Computed values

According to DFT (PBEsol), Al3GaO6 [Pc] has a ⟨ε∞⟩ of 3.736 and a direction-averaged n(0) of 1.933.
At the EV93 level, cubic FeIr2Ge [Fm-3m] shows an average DOS within approximately ±0.2 eV of the Fermi level of 1.274 states/eV per atom, a ⟨vF⟩ of 2.112 10⁵ m/s, a spin polarisation near the Fermi level of -61.81 % and a largest on-site spin moment of 2.990 Bohr magnetons.
At the r²SCAN+rVV10 level, monoclinic Zr2ReTe6 [C2/m] shows an average DOS within approximately ±0.2 eV of the Fermi level of 0.441 states/eV per atom.
At the DFT (PBEsol) level, tetragonal BeAg2SiS4 [I-4] shows an E_form of -0.6 eV atom⁻¹.
At the r²SCAN+rVV10 with HSE06 band edges level, the O_P defect in monoclinic Sr2GaSiP [P21/m] (in the growth limit that most favours this defect) (remark: further charges may be stable) shows a formation energy E_f of the defect with charge +1 for a Fermi level at the top of the valence band of 0.65 eV and a formation energy E_f of the defect with charge 0 for a Fermi level at the top of the valence band of 1.07 eV.
According to r2SCAN meta-GGA, cubic BaTaO3 [Pm-3m] (remark: may be too low, without LO-TO splitting) has a maximum phonon wavenumber of 707 1/cm.
At the r2SCAN meta-GGA level, orthorhombic LaPu2N4 [Cmc21] shows a density of states effective mass for electrons of 0.98 m₀, an effective density of states in the conduction band at 300 K of 2.4e+19 per cm³, an energy separation to the next conduction band of the same spin of 0.19 eV, an E_CBM(opposite spin) − E_CBM of 0.51 eV, a hole effective mass mp* of 3.2 m₀ and a m*_DOS,h of 5.2 m₀.
At the r²SCAN+rVV10 level, orthorhombic TeS7Br2 [Pnma] shows a density of states effective mass for electrons of 4.3 m₀, an effective density of states in the conduction band at 300 K of 2.3e+20 per cm³, an energy offset of the second conduction band from the first of 0.00 eV, a hole effective mass mp* of 4.4 m₀, a m*_DOS,h of 6.6 m₀ and a VB effective density of states at 300 K of 4.2e+20 per cm³.